Simulation summary

Within r2SCAN+rVV10, YTe [#194] is found to have an absolute value of the spin moment μ_S at the Y site (SOC included) of 0.24 μ_B.

MoPuPaO6 [#163] was studied in r2SCAN+U, where its absolute value of the spin moment μ_S at the Pu site (SOC included) equals 3.57 μ_B, its absolute value of the spin moment μ_S at the Mo site (SOC included) equals 1.66 μ_B and its total spin magnetic moment with spin-orbit coupling equals 6.83 μB per formula unit.